Computed values

Li2MnSnSe4 (Pmn21) | DFT (r2SCAN) | volume: 25.5 Å³ per atom
lead copper iodide (PbCuI3) (P3m1, No. 156) | r2SCAN+rVV10 | formation energy: -0.47 eV per atom
B1 BaSe, +0.5% biaxial strain parallel to (001) | DFT (PBEsol) | bulk modulus: 39 GPa [experimental value: unstrained BaSe (Fm-3m): bulk modulus = 39.6 GPa (298 K, isothermal)]
CdIn2 intermetallic (Fm-3m, No. 225) | DFT (PBEsol) | elastic Debye temperature: 105.3 K
Li2IrSn intermetallic (F-43m, No. 216) | DFT (r2SCAN) | density: 8.89 g/cm³ | cohesive energy: 3.81 eV/atom | states at Fermi level: 0.37 per eV per atom
lithium gallium iodide (LiGaI3) (P21/m, No. 11) | DFT (PBE) | density: 4.15 g/cm³ | energy above competing phases: 2 meV/atom | cohesive energy: 2.42 eV/atom
CdMo6S8 (R-3) | DFT (r2SCAN) | share of sunlight that a flat surface absorbs: 59 % | plasmonic quality −ε1/ε2 at 633 nm: 0.00 | reflectance at 633 nm: 44 % | transmittance of daylight through a film 10 nm thick: 30 % | contrast of the reflectance between polarisations at 633 nm: 4 points | ratio of the second-greatest to the greatest of the three principal plasma energies: 0.88
ZrNi2Pt intermetallic (I4/mmm, No. 139) | DFT (r2SCAN) | volume: 14.1 Å³ per atom
CsLiWO4 (I-4) | DFT (PBE) | density: 4.03 g/cm³ | energy above competing phases: 65 meV/atom | cohesive energy: 5.55 eV/atom
Rb2CaSn3O8 (R-3m) | DFT (r2SCAN) | net magnetic moment: 0.00 μB per atom
KYO2 (R-3m) | DFT (PBEsol) | volume: 15.7 Å³ per atom
NaAs (P21/c) | hybrid DFT (HSE06) | computed least direct gap: 1.23 eV
vanadium oxide (VO) (R3m, No. 160) | r2SCAN+U+rVV10 | magnetisation: 0.00 T | lead of parallel spins over the best other order: -400 meV per magnetic atom
NbSe (Pm-3m) | DFT (r2SCAN) | density of states within about 0.2 eV of the Fermi level: 0.585 states/eV per atom
indium aluminum antimonide (InAlSb2) (P-4m2, No. 115) | revPBE | computed band gap: 0.27 eV
antifluorite Li2S (Fm-3m) | DFT (PBEsol) | lowest optical phonon at the zone centre (negative if imaginary): 336.7 cm⁻¹